Simulation summary

Within r2SCAN, AlIn2Mg3Y6 in Immm is found to have an In–neighbour distance averaged over the 8 closest atoms of 3.257 Å.